First-principles data

We ran r2SCAN+rVV10 with HSE06 band edges on a V_Li center in Li2In2SiSe6 (space group #9) (site 4a: 0 0.1 0) (remark: further charges may be stable) and found that its E_ZPL (electron capture, initial charge 0) is 1.85 eV, its lattice reorganization energy λ (e⁻ capture, initial q = 0) is 0.82 eV, its average phonon energy for electron capture in charge state 0 is 19 meV, its Huang–Rhys factor S (lower bound, electron capture, q = 0) is 43.5, its classical nonradiative multiphonon (NMP) barrier for electron capture in charge state 0 is 0.32 eV and its emission peak energy for radiative electron capture in charge state 0 is 1.02 eV.
When S on Zn's site in Zn5Se4S (space group R3m) (site 3a at 0 0 0.6) is calculated with r2SCAN with HSE06 band edges, the 0–0 transition energy for hole capture starting from charge state -1 is 1.71 eV, the reorganisation energy λ for hole capture by a centre of charge -1 is 1.06 eV, the emission peak energy for radiative hole capture in charge state -1 is 0.65 eV and the emission linewidth at 300 K for hole capture by the -1 charge state is 0.56 eV.
We ran r2SCAN with HSE06 band edges on a C_P center in SrP2 (space group #14) (crystallographic site 4e, x/a = 0.16, y/b = 0.69, z/c = 0.33) and found that its 0–0 transition energy for hole capture starting from charge state -1 is 0.87 eV, its reorganisation energy λ for hole capture by a centre of charge -1 is 0.44 eV, its average vibrational quantum for hole capture by a center of charge -1 is 30 meV, its lower limit on the Huang–Rhys factor for hole capture by a center of charge -1 is 14.6, its ΔE_b (classical, nonradiative hole capture, q = -1) is 0.11 eV and its emission peak energy for radiative hole capture in charge state -1 is 0.43 eV.
We ran r2SCAN with HSE06 band edges on a N_O center in BaSi4O9 (space group #150) (at (x, y, z) = (0.11, 0.79, 0.33), Wyckoff 6g) (remark: further charges may be stable) and found that its E_ZPL (electron capture, initial charge 0) is 3.91 eV, its lattice reorganization energy λ (e⁻ capture, initial q = 0) is 1.51 eV, its average phonon energy for electron capture in charge state 0 is 87 meV, its Huang–Rhys factor S (lower bound, electron capture, q = 0) is 17.4 and its emission peak energy for radiative electron capture in charge state 0 is 2.41 eV.
We ran r2SCAN with HSE06 band edges on a Be_Al center in zinc-blende aluminium nitride (remark: further charges may be stable) and found that its E_ZPL (electron capture, initial charge 0) is 2.99 eV, its lattice reorganization energy λ (e⁻ capture, initial q = 0) is 1.14 eV, its average phonon energy for electron capture in charge state 0 is 64 meV, its Huang–Rhys factor S (lower bound, electron capture, q = 0) is 17.9, its classical nonradiative multiphonon (NMP) barrier for electron capture in charge state 0 is 0.75 eV and its emission peak energy for radiative electron capture in charge state 0 is 1.85 eV.
When O on Cl's site in C21H14BrClN2 (space group P-1) is calculated with r2SCAN+rVV10 with HSE06 band edges, the 0–0 transition energy for hole capture starting from charge state -1 is 2.20 eV, the reorganisation energy λ for hole capture by a centre of charge -1 is 0.18 eV, the average vibrational quantum for hole capture by a center of charge -1 is 85 meV, the emission peak energy for radiative hole capture in charge state -1 is 2.01 eV and the emission linewidth at 300 K for hole capture by the -1 charge state is 0.31 eV.
When N on O's site in V2O5 (space group Cmcm) (site 8f at 0 0.25 0.57) is calculated with r2SCAN+rVV10 with HSE06 band edges, the 0–0 transition energy for hole capture starting from charge state -1 is 2.10 eV, the reorganisation energy λ for hole capture by a centre of charge -1 is 0.76 eV, the average vibrational quantum for hole capture by a center of charge -1 is 69 meV, the lower limit on the Huang–Rhys factor for hole capture by a center of charge -1 is 11.1, the ΔE_b (classical, nonradiative hole capture, q = -1) is 0.59 eV and the emission peak energy for radiative hole capture in charge state -1 is 1.34 eV.
When a Mg_Al center in langasite-type Ca3Al3NbSi2O14 is calculated with r2SCAN with HSE06 band edges, the E_ZPL (electron capture, initial charge 0) is 4.17 eV, the lattice reorganization energy λ (e⁻ capture, initial q = 0) is 1.76 eV, the average phonon energy for electron capture in charge state 0 is 69 meV, the Huang–Rhys factor S (lower bound, electron capture, q = 0) is 25.6, the classical nonradiative multiphonon (NMP) barrier for electron capture in charge state 0 is 0.82 eV and the emission peak energy for radiative electron capture in charge state 0 is 2.40 eV.
We ran r2SCAN with HSE06 band edges on a V_H center in Na2CuH3 (space group #64) (8f site at (0, 0.16, 0.95)) (remark: further charges may be stable) and found that its E_ZPL (electron capture, initial charge +1) is 1.90 eV, its lattice reorganization energy λ (e⁻ capture, initial q = +1) is 0.62 eV, its average phonon energy for electron capture in charge state +1 is 57 meV, its Huang–Rhys factor S (lower bound, electron capture, q = +1) is 10.9, its classical nonradiative multiphonon (NMP) barrier for electron capture in charge state +1 is 0.65 eV and its emission peak energy for radiative electron capture in charge state +1 is 1.27 eV.
When a V_S center in Dy2OS2 (space group #62) (4c (0.4, 0.25, 0.01)) is calculated with r2SCAN with HSE06 band edges (remark: further charges may be stable), the 0–0 transition energy for hole capture starting from charge state +1 is 2.02 eV and the average vibrational quantum for hole capture by a center of charge +1 is 29 meV.
We ran r2SCAN+rVV10 with HSE06 band edges on a Te_Cd center in Cd4TeSe3 (space group #25) (site 1a: 0 0 0) and found that its E_ZPL (electron capture, initial charge +1) is 0.69 eV, its lattice reorganization energy λ (e⁻ capture, initial q = +1) is 0.52 eV, its average phonon energy for electron capture in charge state +1 is 14 meV and its classical nonradiative multiphonon (NMP) barrier for electron capture in charge state +1 is 0.01 eV.
We ran r2SCAN with HSE06 band edges on a C_O center in alpha-PbO2-type titanium(IV) oxide (remark: further charges may be stable) and found that its 0–0 transition energy for hole capture starting from charge state -2 is 2.66 eV, its reorganisation energy λ for hole capture by a centre of charge -2 is 0.78 eV, its average vibrational quantum for hole capture by a center of charge -2 is 62 meV, its lower limit on the Huang–Rhys factor for hole capture by a center of charge -2 is 12.6, its ΔE_b (classical, nonradiative hole capture, q = -2) is 1.13 eV and its emission peak energy for radiative hole capture in charge state -2 is 1.88 eV.
When a V_Al center in chalcopyrite GaAlAs2 (space group #122) is calculated with r2SCAN with HSE06 band edges (remark: further charges may be stable), the 0–0 transition energy for hole capture starting from charge state -3 is 1.21 eV, the reorganisation energy λ for hole capture by a centre of charge -3 is 0.14 eV, the average vibrational quantum for hole capture by a center of charge -3 is 21 meV, the lower limit on the Huang–Rhys factor for hole capture by a center of charge -3 is 6.3, the ΔE_b (classical, nonradiative hole capture, q = -3) is 2.16 eV and the emission peak energy for radiative hole capture in charge state -3 is 1.08 eV.
When K on Ba's site in Ba3As2P4O16 (space group C2/c) (site 8f at 0.21 0.07 0.77) is calculated with r2SCAN with HSE06 band edges (remark: further charges may be stable), the E_ZPL (electron capture, initial charge 0) is 4.59 eV, the lattice reorganization energy λ (e⁻ capture, initial q = 0) is 1.30 eV, the average phonon energy for electron capture in charge state 0 is 69 meV, the Huang–Rhys factor S (lower bound, electron capture, q = 0) is 18.9, the classical nonradiative multiphonon (NMP) barrier for electron capture in charge state 0 is 2.08 eV and the emission peak energy for radiative electron capture in charge state 0 is 3.29 eV.
We ran r2SCAN with HSE06 band edges on a V_O center in yttrium molybdate (Y2Mo3O12) (space group #113) (8f site at (0.04, 0.81, 0.1)) (remark: further charges may be stable) and found that its 0–0 transition energy for hole capture starting from charge state +1 is 3.32 eV, its reorganisation energy λ for hole capture by a centre of charge +1 is 1.17 eV, its average vibrational quantum for hole capture by a center of charge +1 is 73 meV, its lower limit on the Huang–Rhys factor for hole capture by a center of charge +1 is 16.1, its ΔE_b (classical, nonradiative hole capture, q = +1) is 0.98 eV and its emission peak energy for radiative hole capture in charge state +1 is 2.15 eV.
When a V_H center in C16H14CuIN2S3 (space group #2) (Wyckoff position 2i (0.18, 0.92, 0.2)) is calculated with r2SCAN+rVV10 with HSE06 band edges (remark: further charges may be stable), the 0–0 transition energy for hole capture starting from charge state -1 is 1.76 eV, the reorganisation energy λ for hole capture by a centre of charge -1 is 0.43 eV and the emission peak energy for radiative hole capture in charge state -1 is 1.33 eV.